Calculated properties

At the LDA level, monoclinic CuAg3In2 (P2/m) shows a unit cell volume (Z = 1) of 100.8 Å³.
According to PBEsol, orthorhombic ZrO2 (Pbca) has a unit cell volume of 316.7 Å³ and a number of formula units Z of 8.
At the r²SCAN level, NbZnGa2 (I-4m2) shows a unit cell volume (8 atoms) of 125.0 Å³ and a volume per atom of 15.62 Å³.
According to PBEsol, trigonal Mg3HgZn4S8 (P3m1) has a unit cell volume of 339.2 Å³, a number of formula units Z of 1 and a volume per atom of 21.20 Å³.
At the PBE level, Ir2Ni2GeSi (P3m1) shows a unit cell volume of 79.19 Å³ and a number of formula units Z of 1.
At the r²SCAN level, tetragonal Sr2AgZn7 (P-4m2) shows a unit cell volume (10 atoms) of 204.2 Å³.
At the r²SCAN level, MnCoSi2 (C2/m) shows a unit cell volume of 82.66 Å³ and a number of formula units Z of 2.
At the r²SCAN level, rhombohedral Ba7Al(BO3)6 (R-3) shows a unit cell volume (hexagonal axes, 96 atoms) of 1400 Å³ and a volume per atom of 14.58 Å³.
According to Stillinger-Weber (force field), trigonal Cd2HgSeTe2 (P3m1) has a unit cell volume of 191.4 Å³, a number of atoms in the cell of 6 and a volume per atom of 31.90 Å³.
At the MACE-MPA-0 (machine-learned potential) level, tetragonal HfWC2 (P4/mmm) shows a unit cell volume (Z = 1) of 45.37 Å³.
At the r²SCAN level, chalcopyrite CuBS2 shows a unit cell volume of 224.9 Å³ and a number of formula units Z of 4.
According to rSCAN, rhombohedral K2MgC2O6 (R-3m) has a unit cell volume (hexagonal axes) of 391.0 Å³ and a number of formula units Z of 3.
According to PET-OMat-S (machine-learned potential), orthorhombic Pd12Sn3Sb (Pmm2) has a unit cell volume of 263.5 Å³ and a number of formula units Z of 1.
According to r²SCAN, rhombohedral CaPtO3 (R-3) has a unit cell volume (hexagonal axes) of 382.2 Å³ and a number of atoms in the cell of 30.
At the r²SCAN+rVV10 level, rhombohedral Mg2ZrSiO6 (R3) shows a unit cell volume (hexagonal axes, 30 atoms) of 294.5 Å³.
According to HSE06, monoclinic ErNbO4 (C2/c) has a unit cell volume of 287.3 Å³ and a number of atoms in the cell of 24.